Cs3SbS4·H2O in P21/c; r2SCAN+rVV10; mean atoms-in-molecules (AIM) basin volume for Cs: 38.1 Å^3; mean atoms-in-molecules (AIM) basin volume for Sb: 18.7 Å^3; mean atoms-in-molecules (AIM) basin volume for O: 20.2 Å^3; mean atoms-in-molecules (AIM) basin volume for H: 2.2 Å^3; mean atoms-in-molecules (AIM) basin volume for S: 36.9 Å^3
Mo12FeSi3 in Pmmm; DFT-r2SCAN; mean atoms-in-molecules (AIM) basin volume for Mo: 14.8 Å^3; mean atoms-in-molecules (AIM) basin volume for Fe: 12.3 Å^3; mean atoms-in-molecules (AIM) basin volume for Si: 14.7 Å^3